Within r2SCAN meta-GGA, Nb4AlGeC2 in P-6m2 is found to have an absorptive part of the interband relative permittivity at 0.5 eV of 40, an absorptive part of the interband relative permittivity at 0.75 eV of 52, an absorptive part of the interband relative permittivity at 1 eV of 34, an absorptive part of the interband relative permittivity at 1.25 eV of 24, an absorptive part of the interband relative permittivity at 1.5 eV of 29 and an absorptive part of the interband relative permittivity at 2 eV of 17.
Rb2ZrAs2S6 in P-3 was studied in r2SCAN+rVV10, where its V/N equals 27 Å3/atom.
Electron transport in ordered CaSe0.75S0.25 in P4/mmm was studied in r2SCAN + spin-orbit coupling, where its largest ratio of power factor to scattering time at 300 K equals 11 ×10¹⁰ W/(m K² s), its largest ratio of power factor to scattering time at 600 K equals 29 ×10¹⁰ W/(m K² s) and its largest ratio of power factor to scattering time at 900 K equals 53 ×10¹⁰ W/(m K² s).
Within r2SCAN+rVV10, CaSb3 in P-1 is found to have a ratio of absorption cross-section to particle volume for a small sphere suspended in water at wavelengths of 400 to 700 nm of 9.5 μm²/μm³ and a ratio of absorption cross-section to particle volume for a small sphere suspended in water at wavelengths of 700 to 1350 nm of 2.0 μm²/μm³.
WTiSi3C5 in P3m1 was studied in DFT (PBEsol), where its V/N equals 11 Å3/atom.
V4C2PS in P-6m2 was studied in r2SCAN meta-GGA, where its nearest-neighbour bond length d(V–C) equals 2.05 Å, its nearest-neighbour bond length d(V–P) equals 2.42 Å and its nearest-neighbour bond length d(V–S) equals 2.44 Å.
Within r2SCAN meta-GGA, Tm2O3 in R-3c is found to have a high-frequency dielectric constant ε_∞ (r2SCAN) of 3.81.
K2NiH4 in I4/mmm (+2.25% shear strain between [001] and [100]) was studied in HSE06+BSE, where its spectral position of the lowest-energy bright exciton equals 1.717 eV.